DFT results

K3Na(SO4)2 (space group #164) was studied in r²SCAN, where its net magnetic moment μ equals 0.0 μB/atom. Within PBEsol, silver ruthenium bromide (Ag2RuBr6) (space group #225) (constrained to the K2RuBr6 lattice) is found to have a lowest optical phonon frequency at Γ (imaginary shown as negative) of -80.29 cm^-1.